ordered LaMg0.5Zn1.5 [P-3m1, no. 164]
functional: r2SCAN
absorption cross section per unit volume of a small sphere in water from 400 to 700 nm: 20 μm²/μm³
absorption cross section per unit volume of a small sphere in water from 700 to 1350 nm: 4.3 μm²/μm³

La3Ga3Ge2 [Cmcm]
functional: r2SCAN
absorption cross section per unit volume of a small sphere in water from 400 to 700 nm: 13 μm²/μm³
absorption cross section per unit volume of a small sphere in water from 700 to 1350 nm: 6.4 μm²/μm³

InZn2Mg5 [I4/mcm, no. 140]
functional: r2SCAN
absorption cross section per unit volume of a small sphere in water from 400 to 700 nm: 7.2 μm²/μm³
absorption cross section per unit volume of a small sphere in water from 700 to 1350 nm: 1.7 μm²/μm³

SnGa [Cmcm, no. 63]
functional: r2SCAN
absorption cross section per unit volume of a small sphere in water from 400 to 700 nm: 4.5 μm²/μm³
absorption cross section per unit volume of a small sphere in water from 700 to 1350 nm: 1.3 μm²/μm³

Ca2MgCu3As4 [P-4m2]
functional: r2SCAN
absorption cross section per unit volume of a small sphere in water from 400 to 700 nm: 11 μm²/μm³
absorption cross section per unit volume of a small sphere in water from 700 to 1350 nm: 11 μm²/μm³

Y5P4S [I4/m, no. 87]
functional: r2SCAN
absorption cross section per unit volume of a small sphere in water from 400 to 700 nm: 10 μm²/μm³
absorption cross section per unit volume of a small sphere in water from 700 to 1350 nm: 12 μm²/μm³

PtCa2Ge3 [P6/mmm, no. 191]
functional: r2SCAN
absorption cross section per unit volume of a small sphere in water from 400 to 700 nm: 11 μm²/μm³
absorption cross section per unit volume of a small sphere in water from 700 to 1350 nm: 10 μm²/μm³

Ni3Fe [Imm2, no. 44]
functional: r2SCAN
absorption cross section per unit volume of a small sphere in water from 400 to 700 nm: 13 μm²/μm³
absorption cross section per unit volume of a small sphere in water from 700 to 1350 nm: 4.1 μm²/μm³

6R-calcium disilicide
functional: r2SCAN
absorption cross section per unit volume of a small sphere in water from 400 to 700 nm: 8.5 μm²/μm³
absorption cross section per unit volume of a small sphere in water from 700 to 1350 nm: 2.0 μm²/μm³

NbZr3Te8 [R-3m, no. 166]
functional: r²SCAN+rVV10
absorption cross section per unit volume of a small sphere in water from 400 to 700 nm: 17 μm²/μm³
absorption cross section per unit volume of a small sphere in water from 700 to 1350 nm: 8.4 μm²/μm³

Sc3BSb [Pm-3m, no. 221]
functional: r2SCAN
absorption cross section per unit volume of a small sphere in water from 400 to 700 nm: 12 μm²/μm³
absorption cross section per unit volume of a small sphere in water from 700 to 1350 nm: 4.9 μm²/μm³

AuBiCaSe3 [P21/m, no. 11]
functional: r²SCAN+rVV10
absorption cross section per unit volume of a small sphere in water from 400 to 700 nm: 5.9 μm²/μm³
absorption cross section per unit volume of a small sphere in water from 700 to 1350 nm: 3.1 μm²/μm³

InZn8Ni4 [I4/mmm, no. 139]
functional: r2SCAN
absorption cross section per unit volume of a small sphere in water from 400 to 700 nm: 15 μm²/μm³
absorption cross section per unit volume of a small sphere in water from 700 to 1350 nm: 5.1 μm²/μm³

Au4Mg7Ca3 [C2/m, no. 12]
functional: r2SCAN
absorption cross section per unit volume of a small sphere in water from 400 to 700 nm: 24 μm²/μm³
absorption cross section per unit volume of a small sphere in water from 700 to 1350 nm: 2.9 μm²/μm³

IrMn3Zr2 [R-3m, no. 166]
functional: r2SCAN
absorption cross section per unit volume of a small sphere in water from 400 to 700 nm: 12 μm²/μm³
absorption cross section per unit volume of a small sphere in water from 700 to 1350 nm: 4.4 μm²/μm³

Ag2Sr3Ge3 [Cmcm, no. 63]
functional: r2SCAN
absorption cross section per unit volume of a small sphere in water from 400 to 700 nm: 17 μm²/μm³
absorption cross section per unit volume of a small sphere in water from 700 to 1350 nm: 7.2 μm²/μm³

Al2CuS4 [Fd-3m, no. 227]
functional: r2SCAN
absorption cross section per unit volume of a small sphere in water from 400 to 700 nm: 3.2 μm²/μm³
absorption cross section per unit volume of a small sphere in water from 700 to 1350 nm: 29 μm²/μm³

Sn2Mg2Ba [P4/nmm, no. 129]
functional: r2SCAN
absorption cross section per unit volume of a small sphere in water from 400 to 700 nm: 12 μm²/μm³
absorption cross section per unit volume of a small sphere in water from 700 to 1350 nm: 5.1 μm²/μm³

LaPtZn2Ga [Imm2]
functional: r2SCAN
absorption cross section per unit volume of a small sphere in water from 400 to 700 nm: 23 μm²/μm³
absorption cross section per unit volume of a small sphere in water from 700 to 1350 nm: 3.9 μm²/μm³

Zn2AgLa2 [P4/mbm, no. 127]
functional: r2SCAN
absorption cross section per unit volume of a small sphere in water from 400 to 700 nm: 24 μm²/μm³
absorption cross section per unit volume of a small sphere in water from 700 to 1350 nm: 3.8 μm²/μm³

Bi2ZnMg2 [Ibam, no. 72]
functional: r²SCAN+rVV10
absorption cross section per unit volume of a small sphere in water from 400 to 700 nm: 6.3 μm²/μm³
absorption cross section per unit volume of a small sphere in water from 700 to 1350 nm: 2.3 μm²/μm³

RhTl2Br6 [Fm-3m, no. 225]
functional: r²SCAN+rVV10
absorption cross section per unit volume of a small sphere in water from 400 to 700 nm: 7.6 μm²/μm³
absorption cross section per unit volume of a small sphere in water from 700 to 1350 nm: 1.1 μm²/μm³

InCuCoTi [F-43m, no. 216]
functional: r2SCAN
absorption cross section per unit volume of a small sphere in water from 400 to 700 nm: 14 μm²/μm³
absorption cross section per unit volume of a small sphere in water from 700 to 1350 nm: 5.7 μm²/μm³